Li4TaRh3O8 (R-3m) was studied in vdW-DF2, where its unit cell volume (hexagonal axes) equals 522.3 Å³ and its number of formula units Z equals 3.
monoclinic Zn2TeSe (Cm) was studied in DFT-r2SCAN, where its conventional cell volume equals 479.5 Å³ and its number of formula units Z equals 4.
Within DFT-r2SCAN, hexagonal CrIr3 (P63/mmc) is found to have a volume of the conventional unit cell of 109.4 Å³, a number of formula units Z of 2 and a volume per atom of 13.68 Å³.
CaF2-type PtGa2 was studied in DFT-r2SCAN, where its volume of the conventional unit cell equals 209.0 Å³, its number of formula units Z equals 4 and its volume per atom equals 17.42 Å³.
Within DFT (LDA), Hg4SSe2Te (Pmm2) is found to have a unit cell volume of 229.6 Å³, a number of formula units Z of 1 and a volume per atom of 28.70 Å³.
orthorhombic Nb2VCN2 (Amm2) was studied in DFT-HSE06, where its unit cell volume (Z = 2) equals 121.6 Å³.
Within vdW-DF-cx, 4H-zinc sulfide (P63mc) is found to have a unit-cell volume of 154.2 Å³ and a number of atoms in the cell of 8.
Within AM05, cubic ZrPdAuZn (F-43m) is found to have a unit cell volume of 266.4 Å³ and a number of atoms in the cell of 16.
Within MACE-MPA-0 (machine-learned potential), orthorhombic AgCuIn2 (Pmm2) is found to have a unit cell volume (4 atoms) of 81.08 Å³ and a volume per atom of 20.27 Å³.
Within optPBE-vdW, beta-CoGa is found to have a unit cell volume (2 atoms) of 24.05 Å³.
monoclinic RbLaP2S6 (P21/c) was studied in r2SCAN+rVV10, where its unit-cell volume (40 atoms) equals 998.4 Å³.
Within DFT-PBE, GePb4 (R-3m) is found to have a conventional cell volume (hexagonal axes) of 1194 Å³, a number of formula units Z of 6 and a volume per atom of 39.80 Å³.
Within PET-OMat-S (machine-learned potential), orthorhombic ordered Si1.5Ge0.5C (Imm2) is found to have a unit cell volume of 160.2 Å³ and a number of atoms in the cell of 12.
RbCo2TeO6 (Ama2) was studied in r2SCAN+rVV10, where its unit cell volume equals 607.6 Å³, its number of atoms in the cell equals 40 and its volume per atom equals 15.19 Å³.
cubic Tl2WBr6 (Fm-3m) was studied in r2SCAN+SOC, where its cell volume (Z = 4) equals 1108 Å³.
Within rev-vdW-DF2, hexagonal Al4N3P (P-6m2) is found to have a volume of the unit cell of 144.6 Å³, a number of atoms in the cell of 8 and a volume per atom of 18.07 Å³.
triclinic Sr3RhO5 (P-1) was studied in DFT-r2SCAN, where its conventional cell volume (Z = 6) equals 784.6 Å³.
Within DFT-r2SCAN, IrRh3 (I4/mmm) is found to have a unit-cell volume of 110.6 Å³, a number of atoms in the cell of 8 and a volume per atom of 13.82 Å³.
tetragonal CsICl (I4/mmm) was studied in DFT-r2SCAN, where its unit-cell volume (Z = 4) equals 554.0 Å³.
monoclinic ordered In3P0.5Sb1.5Bi (Cm) was studied in DFT-r2SCAN, where its cell volume equals 829.3 Å³ and its number of atoms in the cell equals 24.
Within r2SCAN+rVV10, CoSn4 (P4/nbm) is found to have a volume of the unit cell of 219.1 Å³ and a number of formula units Z of 2.
Within DFT (LDA), monoclinic FeTi2S4 (C2/m) is found to have a cell volume of 199.7 Å³, a number of formula units Z of 2 and a volume per atom of 14.27 Å³.
Within DFT-r2SCAN, trigonal KScSSe (P3m1) is found to have a unit cell volume (Z = 1) of 107.1 Å³.
Au (I4/mmm) was studied in EAM (force field), where its unit-cell volume (2 atoms) equals 34.45 Å³ and its volume per atom equals 17.23 Å³.